ZrTe2 (zirconium(IV) telluride) in P-3m1, No. 164; PBE+D3(BJ); conventional cell volume (3 atoms): 85.06 Å³; volume per atom: 28.35 Å³
Rh2ZnGe in Fm-3m, No. 225; rev-vdW-DF2; volume of the conventional unit cell: 219.9 Å³; number of atoms in the cell: 16
Rb2NaInCl4 in P2/m; vdW-DF2; volume of the unit cell: 264.8 Å³; number of atoms in the cell: 8
Zr4ZnIn in C2/m, No. 12; r²SCAN; conventional cell volume: 257.1 Å³; number of formula units Z: 2
Na2Nb3F9 in C2/m, No. 12; r²SCAN; volume of the unit cell: 830.5 Å³; number of atoms in the cell: 56
NaAg2 in Fd-3m, No. 227; r²SCAN; cell volume (24 atoms): 495.6 Å³; volume per atom: 20.65 Å³
HfZr5C3N3 in Cm, No. 8; GGA-PBEsol; unit cell volume (Z = 2): 293.0 Å³
TlSr2AsCl2 in P-6m2, No. 187; revPBE; unit cell volume (Z = 1): 213.1 Å³; volume per atom: 35.51 Å³